Calculated properties

Formula; Space group; System; Theory; Remark; Formation energy with the Fermi level at midgap [eV]
La₄Si₂O₇S₃; I4₁/amd; zirconium on the lanthanum site (ZrLa), 16h site at (0, 0.01, 0.34), under the most favorable growth conditions for the defect; r2SCAN with HSE06 band edges; further charges may be stable; 1.24
MgCdSi₂P₄; I4̄; indium on the cadmium site (InCd), at the chemical potential limit most favorable to the defect; r2SCAN with HSE06 band edges; -; -0.12
SrBi2Nb2O9; Cmc21; Li on Sr's site, in the growth that favours it most; r2SCAN with HSE06 band edges; further charges may be stable; 0.81
TaI₂Cl₂; Immm; sulfur on the chlorine site (SCl), in equilibrium with the host's decomposition products; r2SCAN+rVV10 with HSE06 band edges; -; 1.64